cubic Ba<sub>12</sub>Pd<sub>6</sub>Bi (space group Im-3, No. 204); r2SCAN; net spin moment (with spin-orbit coupling) 1.24 μB per formula unit
orthorhombic AgCrZrSe<sub>4</sub> (space group Imma, No. 74); r2SCAN; electron effective mass 0.44 m_e
rhombohedral LuZnPO (space group R-3m, No. 166), cell parameters taken from LaZnPO; HSE06; calculated band gap 1.5 eV
orthorhombic Ba<sub>3</sub>Ga<sub>2</sub>N<sub>4</sub> (space group Pnna, No. 52); r2SCAN; r2SCAN gap without the coupling 2.03 eV